Computed values

## LuY2Cu (space group P4/mmm)
r2SCAN results
volume of the unit cell (Z = 1): 105.0 Å³
volume per atom: 26.25 Å³

## ScZnAlC2 (space group P-4m2)
PBE results
conventional cell volume: 68.06 Å³
number of atoms in the cell: 5

## GaAlSb2 (space group P-4m2)
PBEsol results
cell volume: 115.2 Å³
number of formula units Z: 1

## NaAgTaNbO6 (space group R3)
MACE-MPA-0 (machine-learned potential) results
unit cell volume (hexagonal axes, 30 atoms): 414.2 Å³

## KPbO3 (space group Pm-3m)
r²SCAN+rVV10 results
unit-cell volume: 76.75 Å³
number of atoms in the cell: 5
volume per atom: 15.35 Å³

## Mg3Sn6As8 (space group P4332)
r²SCAN+rVV10 results
unit cell volume: 1871 Å³
number of atoms in the cell: 68

## LaNiIn (space group P-62m)
vdW-DF2 results
unit cell volume: 223.5 Å³
number of formula units Z: 3
volume per atom: 24.83 Å³

## SrLaPt2As2 (space group P-3m1)
PBEsol results
unit-cell volume: 134.9 Å³
number of formula units Z: 1

## Ag3Cu2 (space group R-3m)
r2SCAN results
unit cell volume (hexagonal axes): 226.8 Å³
number of atoms in the cell: 15

## beta-PtAl
r2SCAN results
unit cell volume: 28.81 Å³
number of atoms in the cell: 2
volume per atom: 14.41 Å³

## YTi2Co3 (space group P4/mmm)
MACE-MPA-0 (machine-learned potential) results
unit cell volume: 89.83 Å³
number of atoms in the cell: 6

## CeRuBN (space group P4/nmm)
r2SCAN results
unit-cell volume: 107.0 Å³
number of formula units Z: 2

## AuIn2 (space group Fm-3m)
BLYP results
volume of the conventional unit cell (Z = 4): 334.3 Å³
volume per atom: 27.86 Å³

## Mg2Ga2Sn (space group P4/mbm)
r2SCAN results
cell volume: 203.8 Å³
number of atoms in the cell: 10

## Sc4IrCu2Al (space group R-3m)
PBEsol results
volume of the unit cell (hexagonal axes, Z = 3): 411.0 Å³

## Sc4S3 (space group Cmmm)
r2SCAN results
conventional cell volume (14 atoms): 269.4 Å³
volume per atom: 19.24 Å³

## RbBe2AsH2 (space group Cmcm)
r2SCAN results
unit cell volume: 409.4 Å³
number of atoms in the cell: 24

## Er3GaS6 (space group Cmc21)
r2SCAN results
cell volume V: 888.8 Å³
number of atoms in the cell: 40
volume per atom: 22.22 Å³

## ZnCdSeTe (space group P3m1)
PBEsol results
unit cell volume (12 atoms): 337.3 Å³
volume per atom: 28.11 Å³

## Cs2Ti5O11 (space group C2/m)
r2SCAN results
cell volume: 1130 Å³
number of atoms in the cell: 72

## Fe2Sc3Ga2O10 (space group R-3m)
r2SCAN results
volume of the unit cell (hexagonal axes): 569.2 Å³
number of atoms in the cell: 51

## AcNiAl (space group P4/nmm)
r2SCAN results
cell volume (Z = 2): 143.2 Å³

## MgYZn4 (space group Immm)
HSE06 results
cell volume V (Z = 2): 229.8 Å³
volume per atom: 19.15 Å³

## SrHfCu4Al2 (space group P-6m2)
HSE06 results
unit cell volume (Z = 1): 145.1 Å³
volume per atom: 18.14 Å³